First-principles data

1. monoclinic sodium lead plutonium chloride Na2PbPuCl8 [#10]: r2SCAN+U E_f -1.86 eV atom⁻¹
2. tetragonal silver copper indium sulfide AgCuIn10S16 [#115]: r²SCAN E_f -0.73 eV atom⁻¹
3. AgTeO3 [P21/m]: r²SCAN E_f -0.80 eV atom⁻¹
4. ThFe2C2 [I4/mmm]: r²SCAN E_f -0.06 eV atom⁻¹
5. rhombohedral Sr-Ca-Ag-Al compound SrCa3Ag6Al2 [#160]: r2SCAN+SOC E_f -0.29 eV atom⁻¹
6. hexagonal yttrium aluminum silicide YAlSi [#187]: r²SCAN E_f -0.66 eV atom⁻¹
7. cubic hafnium zirconium nitride HfZr3N4 [#221]: HSE06 (remark: doubtful: it includes the strain energy of another functional's geometry) E_f -1.83 eV atom⁻¹
8. Sr2Pt7ZnP3 [I-4m2]: r²SCAN E_f -0.89 eV atom⁻¹
9. monoclinic ZrTi3Pd4In2Sb2 [#5]: r2SCAN+rVV10 (remark: doubtful: it includes the strain energy of another functional's geometry) E_f -0.65 eV atom⁻¹
10. hexagonal Ba-Sr-Ga-Al compound BaSr2Ga2Al3 [#194]: r²SCAN E_f -0.45 eV atom⁻¹
11. orthorhombic ruthenium aluminum germanide Ru4Al3Ge [#47]: r²SCAN E_f -0.63 eV atom⁻¹
12. monoclinic Fe-Co-Pd compound Fe3CoPd4 [#12]: r²SCAN E_f -0.10 eV atom⁻¹
13. monoclinic Cu2ZrSTe2 [#12]: PET-OMat-S (machine-learned potential) E_f -0.65 eV atom⁻¹
14. monoclinic C6H4Cl3NO2S [#14]: r2SCAN+rVV10 E_f -0.14 eV atom⁻¹
15. AgIrO2 [R-3m]: r²SCAN E_f -0.49 eV atom⁻¹
16. orthorhombic Ba2H2O [#72]: HSEsol E_f -1.38 eV atom⁻¹
17. trigonal zinc mercury sulfide Zn5Hg3S8 [#156]: WC (remark: doubtful: it includes the strain energy of another functional's geometry) E_f -0.58 eV atom⁻¹
18. orthorhombic Ca-Ac-Rh-Zn compound CaAcRhZn [#38]: r²SCAN E_f -0.50 eV atom⁻¹
19. HfAgGa [P-6m2]: PBEsol E_f -0.30 eV atom⁻¹
20. orthorhombic Y-Mg-Cu compound Y3MgCu3 [#63]: r²SCAN E_f -0.19 eV atom⁻¹
21. rhombohedral MnP2S6 [#146]: r2SCAN+rVV10 E_f -0.42 eV atom⁻¹
22. chalcopyrite LiGaTe2 [I-42d]: PBE+D3 E_f -0.58 eV atom⁻¹
23. monoclinic lanthanum cobalt germanide La3Co2Ge4 [#12]: r²SCAN E_f -0.68 eV atom⁻¹
24. tetragonal Ti-Au compound TiAu2 [#139]: PBE+D3 E_f -0.47 eV atom⁻¹
25. monoclinic Ag2Ga2TeS3 [#5]: r2SCANh E_f -0.58 eV atom⁻¹
26. monoclinic RbSnSbSe3 [#11]: r2SCAN+rVV10 E_f -0.66 eV atom⁻¹
27. BeAg2SiTe4 [I-4]: PBEsol E_f -0.11 eV atom⁻¹
28. monoclinic Na2HAsO4 [#4]: r²SCAN E_f -1.67 eV atom⁻¹
29. trigonal PdIn2SiSe6 [#144]: r2SCAN+rVV10 E_f -0.52 eV atom⁻¹
30. cubic Nb12SeS3 [#202]: PBEsol E_f -0.28 eV atom⁻¹
31. tetragonal strontium gold sulfide SrAu4S3 [#87]: r²SCAN E_f -0.61 eV atom⁻¹
32. rhombohedral SnSiO3 [#148]: r2SCAN+rVV10 E_f -2.37 eV atom⁻¹